La6P2Te3S [C2/m] / r²SCAN+rVV10 / modulus of elasticity in shear: 38.4 GPa / elastic modulus: 97.3 GPa / ν: 0.27 / mass per unit volume: 6.02 g cm⁻³ / bulk modulus −V(∂P/∂V): 69.4 GPa / A_U: 1.7